SrCa(O2)2 (space group C2) was studied in r2SCAN+rVV10, where its lattice thermal conductivity along a at 300 K by the Boltzmann equation in r2SCAN equals 5.95 W/(m K), its lattice thermal conductivity along b at 300 K by the Boltzmann equation in r2SCAN equals 5.36 W/(m K), its lattice thermal conductivity along c at 300 K by the Boltzmann equation in r2SCAN equals 5.09 W/(m K), its free path beyond which half of the heat is carried at 300 K by the Boltzmann equation in r2SCAN equals 20.2 nm, its mean lattice thermal conductivity with one isotope of each element at 300 K by the Boltzmann equation in r2SCAN equals 5.52 W/(m K) and its share of the heat-carrying phonons' scattering that is by four-phonon collisions at 300 K by the Boltzmann equation in r2SCAN equals 15.0 %.

Within r²SCAN, hexagonal Ti6PdSb2 (space group P-62m) is found to have an electrons per atom (filled shells, Sb 5p) of 3.8 and a band centre from the Fermi level (filled shells, Sb 5p) of -3.90 eV.

An erbium-for-bismuth substitution (ErBi) in monoclinic AgBi2Se3Cl (space group P21/m) (site 2e at 0.19 0.25 0.93, in the growth that favours it most) was studied in r2SCAN+rVV10 with HSE06 band edges, where its formation energy with Fermi level in mid gap equals 0.87 eV.

tetragonal Ti7CrGa8 (space group I4/mmm) was studied in r²SCAN, where its magnetic moment equals 0.00 μB per atom.

orthorhombic MnAlF5 (space group Immm) was studied in HSE, where its computed least direct gap equals 6.03 eV.

Within OFR2, bcc sodium (remark: from a calculation that gave no moduli) is found to have an elastic constant C44 of 6.6 GPa and an elastic constant C66 of 6.6 GPa. Experiment gives it a C44 of 4.2 GPa (cubic, single crystal, 298 K, adiabatic).

cubic Laves phase YFe2 was studied in r²SCAN, where its spin moment of Fe equals 2.56 μB. In the lab, it shows an ordered moment of 1.77 μB (cubic, for Fe, from net magnetization and neutron Y moment).

Antimony on the gallium site (SbGa) in tetragonal Ga4Sb3As (space group I-42m) was studied in r2SCAN+rVV10 with HSE06 band edges, where its unpaired electrons (charge +2) equals 0.00, its unpaired electrons (charge +1) equals 1 and its unpaired electrons (charge 0) equals 0.00.

cubic zinc telluride was studied in r2SCAN with spin–orbit coupling, where its undoped Seebeck coefficient with scattering by density of states (900 K) equals -874 μV/K.

Within r²SCAN, Ga3AlN4 (space group P-43m) is found to have a refractive index of 2.263.

Within LDA, cubic ScZrRuCo (space group F-43m) is found to have a lowest optical phonon at the zone centre (negative if imaginary) of 176.7 cm⁻¹.

orthorhombic AgRu2Al3In (space group Amm2) was studied in PET-OMAD-S (machine-learned potential), where its formation energy equals -0.19 eV per atom.

Within r2SCAN+rVV10, tetragonal CaIn2Se4 (space group I422) is found to have an electron effective mass of 0.34 electron masses.

Within r²SCAN, tetragonal NiPdGe (space group P4/nmm) is found to have a bulk modulus of 177 GPa.

hexagonal Nb2Mn3Ru (space group P63/mmc) was studied in r²SCAN, where its elastic constant (C11) equals 261 GPa, its elastic constant (C12) equals 105 GPa, its elastic constant (C13) equals 97.0 GPa, its elastic constant (C33) equals 305 GPa and its elastic constant (C44) equals 97.5 GPa.

Within r²SCAN, triclinic CaAs2P (space group P-1) is found to have a field gradient Vzz (Ca) of 1.73 ×10²¹ V/m², a field gradient's asymmetry (Ca) of 0.85, a quadrupole coupling size (Ca) of 1.70 MHz, a highest NQR line (Ca) of 0.337 MHz, a field gradient Vzz (P) of -8.53 ×10²¹ V/m² and a field gradient's asymmetry (P) of 0.08.